Computed values

compound  space group  system  theory  remark  result
AgInTeSe  Cc  vacancy on the Se sublattice (V(Se))  r2SCAN+rVV10 with HSE06 band edges  -  (+2/0) thermodynamic transition level above the valence band edge 0.06 eV; (+2/0) thermodynamic transition level below the conduction band edge 0.86 eV; (0/-1) thermodynamic transition level above the valence band edge 0.68 eV; (0/-1) thermodynamic transition level below the conduction band edge 0.25 eV
skutterudite cobalt triarsenide  -  substitutional C on the As site (C(As))  r2SCAN with HSE06 band edges  -  (0/-1) thermodynamic transition level above the valence band edge 0.00 eV; (0/-1) thermodynamic transition level below the conduction band edge 0.61 eV
SrZr6O2F22  P6_3mc  H interstitial (H(i))  r2SCAN with HSE06 band edges  The perfect crystal gains by a distortion that a defect or a carrier set off in another calculation, so it is probably unstable at 0 K, and these numbers are for the undistorted form  (+1/-1) thermodynamic transition level above the valence band edge 5.31 eV; (+1/-1) thermodynamic transition level below the conduction band edge 1.46 eV
beta-V2O5  P21/m  V vacancy, site 2e at 0.74 0.25 0.22  HSE  -  (+1/0) thermodynamic transition level above the valence band edge 0.61 eV; (+1/0) thermodynamic transition level below the conduction band edge 2.28 eV; (0/-1) thermodynamic transition level above the valence band edge 1.35 eV; (0/-1) thermodynamic transition level below the conduction band edge 1.54 eV; (-1/-2) thermodynamic transition level above the valence band edge 2.42 eV; (-1/-2) thermodynamic transition level below the conduction band edge 0.47 eV
K2SrP4O12  I-4  substitutional Li on the Sr site (Li(Sr))  r2SCAN with HSE06 band edges  further charges may be stable  (0/-1) thermodynamic transition level above the valence band edge 2.15 eV; (0/-1) thermodynamic transition level below the conduction band edge 5.50 eV
CuGa2AsTe2  I-4m2  substitutional Mg on the Ga site (Mg(Ga))  r2SCAN+rVV10 with HSE06 band edges  -  (0/-1) thermodynamic transition level above the valence band edge 0.03 eV; (0/-1) thermodynamic transition level below the conduction band edge 0.91 eV
orthorhombic Ba2SiO4  Pnma  Si vacancy  r2SCAN with HSE06 band edges  further charges may be stable  (0/-2) thermodynamic transition level above the valence band edge 2.78 eV; (0/-2) thermodynamic transition level below the conduction band edge 3.64 eV; (-2/-3) thermodynamic transition level above the valence band edge 3.06 eV; (-2/-3) thermodynamic transition level below the conduction band edge 3.36 eV; (-3/-4) thermodynamic transition level above the valence band edge 3.18 eV; (-3/-4) thermodynamic transition level below the conduction band edge 3.24 eV
β-Si3N4  P63/m  C on N's site next to Ge on Si's site  HSE  some electrons of C_N–Ge_Si(-3) may be the host's own  (-1/-3) thermodynamic transition level above the valence band edge 5.36 eV; (-1/-3) thermodynamic transition level below the conduction band edge 0.42 eV